Calculated properties

rhombohedral sodium tantalate (R-3, rhombohedral)
functional: MACE-MPA-0 (machine-learned potential)
cell volume V (hexagonal axes, Z = 6): 402.2 Å³

Ag2GaAlO4 (I-4)
functional: LDA
cell volume V (16 atoms): 200.6 Å³
volume per atom: 12.54 Å³

rhombohedral magnesium gallate (R3m, rhombohedral)
functional: SevenNet-0 (machine-learned potential)
cell volume V (hexagonal axes, 42 atoms): 448.5 Å³
volume per atom: 10.68 Å³

orthorhombic MnFe2 (Fmmm, orthorhombic)
functional: GGA-PBEsol
cell volume V (12 atoms): 128.4 Å³

tetragonal ZnMg2 (I4/mcm, tetragonal)
functional: PET-OMat-S (machine-learned potential)
cell volume V: 239.1 Å³
number of atoms in the cell: 12

trigonal CaGaAl2As (P3m1, trigonal)
functional: GGA-PBE
cell volume V: 112.2 Å³
number of formula units Z: 1

orthorhombic Hf2CrIn (Cmmm, orthorhombic)
functional: GGA-PBEsol
cell volume V: 148.3 Å³
number of formula units Z: 2

Ba2MnTaO6 (I4/mmm)
functional: r²SCAN+U
cell volume V: 269.4 Å³
number of atoms in the cell: 20

monoclinic Ta5Au (C2/m, monoclinic)
functional: EAM (force field)
remark: doubtful: it relaxed to a cell whose proportions differ from the given one's by over 8%
cell volume V (Z = 2): 219.4 Å³

rhombohedral CaCd2ZnSe4 (R3m, rhombohedral)
functional: HSE
cell volume V (hexagonal axes): 695.6 Å³
number of formula units Z: 3
volume per atom: 28.98 Å³

TlGeSbCl6 (P312)
functional: revTPSS
cell volume V: 286.5 Å³
number of atoms in the cell: 9

tetragonal MoCoCu2 (P4mm, tetragonal)
functional: MACE-MPA-0 (machine-learned potential)
cell volume V: 50.91 Å³
number of formula units Z: 1